Simulation summary

| Compound | Symmetry | Case | Theory | Remark | (0/-) acceptor level above the valence band [eV] | (0/-) acceptor level below the conduction band [eV] |
|---|---|---|---|---|---|---|
| ordered Ga0.5Al0.5F3 | R-3 | magnesium substitutional on gallium | HSE06 | further charges may be stable | 1.23 | 7.69 |
| Ag2TiF6 | P42/mnm | interstitial fluorine | r2SCAN with HSE06 band edges | further charges may be stable; Its formation energy is below zero at every Fermi level, so either the crystal takes up this defect in bulk, or a competing phase that would limit it isn't listed | 1.64 | 2.58 |